Computed values

Fe4As5O13 (P-1) / r²SCAN+U shifted to the HSE06 gap / real part of the refractive index at 589 nm with the electric field 26° off the a axis 2.20 / RI at 589 nm (36° from the c axis) 2.24 / RI at 589 nm (vibration direction 50° from b) 2.27
monoclinic Sc<sub>7</sub>Cl<sub>10</sub> (#12) / r²SCAN shifted to the HSE06 gap / real part of the refractive index at 589 nm with the electric field 44° off the a axis 2.54 / RI at 589 nm (45° from the c axis) 2.20 / RI at 589 nm (vibration direction 7° from b) 2.61
monoclinic Rb<sub>3</sub>AcNp<sub>2</sub>S<sub>6</sub> (#12) / r²SCAN+rVV10 shifted to the HSE06 gap / refractive index n for 589 nm light polarised normal to (001) 2.15 / n (E ∥ b, λ = 589 nm) 2.82 / index of refraction for a-polarized light (589 nm) 2.83
Ca3P2 (C2/m) / r²SCAN+rVV10 shifted to the HSE06 gap / n (E ∥ b, λ = 589 nm) 2.81 / RI at 589 nm (42° from the c axis) 2.86 / real part of the refractive index at 589 nm with the electric field 34° off the a axis 2.90